DFT results

tin(II) fluoride (SnF2) in P42/mnm; GGA-PBE; unit-cell volume (6 atoms) 118.8 Å³
YIn2Ga9N12 in P1; PET-OMat-S (machine-learned potential); volume of the unit cell 310.7 Å³; number of atoms in the cell 24
Nb2V4O9 in P-3c1; r2SCANh; volume of the unit cell 323.7 Å³; number of formula units Z 2; volume per atom 10.79 Å³
Cs2BiIO6 in Fm-3m; r2SCAN+rVV10; conventional cell volume 634.4 Å³; number of formula units Z 4; volume per atom 15.86 Å³
Zn3In in P63/mmc; r²SCAN; cell volume (Z = 2) 141.8 Å³; volume per atom 17.72 Å³
InGa2P3 in P3m1; GGA-PBEsol; cell volume (Z = 1) 130.8 Å³
RuCuSb6 in C2/m; r2SCAN+rVV10; volume of the conventional unit cell 805.8 Å³; number of atoms in the cell 32
Sr4BaS5 in I4/mmm; PET-OMAD-S (machine-learned potential); unit cell volume (20 atoms) 555.5 Å³
In6Se7 in P21/m; r2SCAN+rVV10; unit cell volume 669.2 Å³; number of atoms in the cell 26; volume per atom 25.74 Å³
L12 ScPt3; r²SCAN; unit cell volume (4 atoms) 62.96 Å³
quaternary Heusler VFeCoSi; LDA; cell volume V (16 atoms) 170.0 Å³
PbSn2ZnTe4 in Pmm2; WC; volume of the unit cell (Z = 1) 237.8 Å³; volume per atom 29.73 Å³